| Crystal | Space group | Theory | Result |
|---|---|---|---|
| Cs2Au2Hg | P-4m2, No. 115 | GGA-PBE | unit cell volume (Z = 1) 215.8 Å³; volume per atom 43.15 Å³ |
| Hf2Cd | I4/mmm | PET-OMAD-S (machine-learned potential) | volume of the unit cell 125.7 Å³; number of formula units Z 2 |
| TiWCu2 | P4/mmm, No. 123 | GGA-PBEsol | unit-cell volume 54.42 Å³; number of atoms in the cell 4 |
| Ni2CuZn5 | I4/mmm, No. 139 | HSE | volume of the unit cell 203.4 Å³; number of formula units Z 2; volume per atom 12.71 Å³ |
| Co5Ni | Pm | r²SCAN | unit-cell volume (6 atoms) 63.74 Å³; volume per atom 10.62 Å³ |
| NaCl-type cadmium(II) telluride | - | GGA-PBEsol | cell volume V (Z = 4) 216.8 Å³; volume per atom 27.10 Å³ |
| Gd3Ag2Cd6 | Im-3m | PBE+U | cell volume V (44 atoms) 1067 Å³; volume per atom 24.25 Å³ |
| YbIrGe | P4/nmm, No. 129 | r²SCAN | unit-cell volume (6 atoms) 116.5 Å³ |
| LiCu(BF4)F2 | C2/m, No. 12 | r²SCAN | volume of the conventional unit cell (36 atoms) 503.3 Å³; volume per atom 13.98 Å³ |
| CsInNpCl6 | P312 | r2SCAN+rVV10 | unit-cell volume (Z = 1) 337.8 Å³ |
| Na2CdSiSe4 | I-42m, No. 121 | N12 | conventional cell volume 375.5 Å³; number of formula units Z 2 |
| Sn3GeSi2 | I-4m2, No. 119 | SCAN | unit cell volume (12 atoms) 332.8 Å³ |
| TiSe | Pnma | r²SCAN | unit cell volume (Z = 4) 140.4 Å³; volume per atom 17.55 Å³ |
| SrB5C2N3 | Cmcm, No. 63 | r²SCAN | cell volume 562.3 Å³; number of formula units Z 4; volume per atom 12.78 Å³ |
| TiNbC | P3m1 | vdW-DF-cx | cell volume (3 atoms) 39.87 Å³ |
| La3YSb2Se2 | Pm, No. 6 | r²SCAN | cell volume 244.8 Å³; number of atoms in the cell 8 |
| Sn3GeO8 | Immm, No. 71 | GGA-PBE | volume of the unit cell 285.2 Å³; number of formula units Z 2 |
| Ga5AlN6 | Cm, No. 8 | r²SCAN | unit cell volume 270.2 Å³; number of atoms in the cell 24 |
| Rb2Se2O7 | P1, No. 1 | r²SCAN | unit cell volume (11 atoms) 208.9 Å³ |
| Pt6CoIrSi8 | Cm | GGA-PBEsol | unit cell volume (Z = 2) 458.5 Å³; volume per atom 14.33 Å³ |
| PdNi3Pt2Si2 | Pm, No. 6 | GGA-PBEsol | conventional cell volume (Z = 1) 99.71 Å³; volume per atom 12.46 Å³ |
| Nb5Ga2C3 | R-3m | r²SCAN | unit-cell volume (hexagonal axes) 413.4 Å³; number of formula units Z 3 |
| CdZn3O4 | Cm, No. 8 | PW91 | volume of the conventional unit cell 214.9 Å³; number of formula units Z 2 |
| Hg6SeTe5 | P3m1 | MACE-MPA-0 (machine-learned potential) | unit cell volume (12 atoms) 432.9 Å³; volume per atom 36.08 Å³ |
| H2PbCo2As2O10 | C2/m, No. 12 | DFT-LDA | volume of the conventional unit cell 352.3 Å³; number of formula units Z 2 |
| A15 Nb3Al | Pm-3n | GGA-PBEsol | unit cell volume 136.1 Å³; number of atoms in the cell 8 |
| Sr2GaOsO6 | R-3, No. 148 | HSE | conventional cell volume (hexagonal axes) 1429 Å³; number of atoms in the cell 120 |
| Nb3WS8 | R-3m | rVV10 | unit-cell volume (hexagonal axes, Z = 3) 716.4 Å³ |
| VSnS4 | P21/c, No. 14 | PET-OMat-S (machine-learned potential) | unit-cell volume 236.9 Å³; number of formula units Z 2 |
| CaScLi2Ga2 | P-3m1 | DFT-LDA | unit cell volume (6 atoms) 115.6 Å³ |
| TiMoTc | Cmcm, No. 63 | r2SCAN+rVV10 | unit cell volume (12 atoms) 180.2 Å³; volume per atom 15.02 Å³ |
| NaLaYAg | P4mm, No. 99 | DFT-LDA | cell volume (Z = 1) 107.7 Å³; volume per atom 26.93 Å³ |